* PbBrCl (lead bromochloride) (P4/nmm, tetragonal): DFT-r2SCAN conventional cell volume (6 atoms) 180.5 Å³
* BaSrNbMoO6 (I-4): r2SCAN+rVV10 unit-cell volume 265.8 Å³, number of formula units Z 2
* In₃AlP₂Sb₂ (Pm, monoclinic): DFT-HSE06 cell volume V 226.9 Å³, number of formula units Z 1
* CoFeCl₅ (C2/m, monoclinic): r2SCAN+U unit cell volume (28 atoms) 659.4 Å³
* Pb (Fm-3m): MACE-MPA-0 (machine-learned potential) conventional cell volume (4 atoms) 125.1 Å³
* LaAuCuGa₂ (P4/nmm, tetragonal): DFT-r2SCAN unit cell volume 194.4 Å³, number of formula units Z 2
* MgTiNi₄ (F4̄3m, cubic): DFT-r2SCAN cell volume (Z = 4) 296.9 Å³
* Si3GeSn2 (P3m1): DFT-PBEsol volume of the conventional unit cell 150.3 Å³, number of formula units Z 1, volume per atom 25.05 Å³
* CaCuZn (Pmma): DFT-r2SCAN unit cell volume 123.4 Å³, number of atoms in the cell 6
* CsLa2CuSe4 (Cmcm): DFT-HSE06 conventional cell volume (32 atoms) 979.5 Å³
* Sr₃MgSn₃ (C2/m, monoclinic): DFT-r2SCAN unit-cell volume (28 atoms) 917.3 Å³
* In12P6As3BiSb2 (P1): DFT-PBE unit-cell volume 723.4 Å³, number of atoms in the cell 24, volume per atom 30.14 Å³
* Ca₂La₂Al₃GaSi₄ (Cm, monoclinic): PET-OMAD-S (machine-learned potential) unit cell volume 525.1 Å³, number of atoms in the cell 24, volume per atom 21.88 Å³
* AgSb2Te4 (R-3m): SCAN+rVV10 unit cell volume (hexagonal axes) 610.6 Å³, number of formula units Z 3, volume per atom 29.08 Å³
* La₄Al₃Ga (Cm, monoclinic): DFT-PBEsol unit-cell volume 443.3 Å³, number of atoms in the cell 16, volume per atom 27.71 Å³
* LiBiSn2O6 (R3): DFT-r2SCAN unit cell volume (hexagonal axes, 30 atoms) 376.9 Å³
* Ta₂NiAl₃ (P6₃/mmc, hexagonal): mBEEF unit-cell volume 171.7 Å³, number of formula units Z 2
* Ni₃Ir₈ (C2/m, monoclinic): DFT-r2SCAN conventional cell volume 293.0 Å³, number of formula units Z 2, volume per atom 13.32 Å³
* In₂Al₃P₅ (R3m, rhombohedral): PET-OMAD-S (machine-learned potential) cell volume V (hexagonal axes) 670.6 Å³, number of atoms in the cell 30
* ScPdSn (F-43m): DFT-r2SCAN volume of the conventional unit cell (Z = 4) 258.6 Å³, volume per atom 21.55 Å³
* FeCu₅Al₂ (P4/mmm, tetragonal): DFT-r2SCAN unit cell volume 97.44 Å³, number of atoms in the cell 8, volume per atom 12.18 Å³
* BaCu16Cd7Sn8S32 (I-42m): r2SCANh volume of the unit cell 2757 Å³, number of atoms in the cell 128
* B₂Al₃In₃Sb₄As₄ (C2, monoclinic): PET-OMat-S (machine-learned potential) cell volume V 827.7 Å³, number of formula units Z 2
* FrAgThTe₃ (Cmcm, orthorhombic): r2SCAN+rVV10 unit cell volume 904.8 Å³, number of formula units Z 4